Computed values

compound & space group & case & functional & result \\
\hline
Li$_{2}$SrS$_{2}$ & P-3m1, trigonal & - & HSE & calculated smallest direct gap 4.867 eV \\
C3H5NTe2 & P-1 & - & DD-r2SCANH & calculated smallest direct gap 3.618 eV \\
CaPb$_{2}$SnTe$_{4}$ & P4/mmm, tetragonal & same cell size and shape as SrPb$_{2}$SnTe$_{4}$ & HSE & calculated smallest direct gap 1.265 eV \\
ordered Ba$_{0.75}$Sr$_{0.25}$NiO$_{2}$ & Imm2, orthorhombic & - & vdW-DF3-opt2 & calculated smallest direct gap 0.313 eV \\
AuAlS$_{2}$ & R-3m, rhombohedral & - & evGW@r2SCAN & calculated smallest direct gap 3.149 eV \\
AgHg$_{2}$GaSe$_{2}$S$_{2}$ & Cm, monoclinic & - & HSE & calculated smallest direct gap 0.682 eV; hole effective mass (harmonic mean over directions) 0.310 m_0 \\
C$_{5}$H$_{5}$Cl$_{3}$Ti & P2$_{1}$/m, monoclinic & at 0.5 GPa & HSE06+D3(BJ) & calculated smallest direct gap 3.801 eV \\
carbon diselenide (CSe$_{2}$) & Pa-3, cubic & at 6 GPa & HSE & calculated smallest direct gap 2.483 eV; hole effective mass (harmonic mean over directions) 0.593 m_0 \\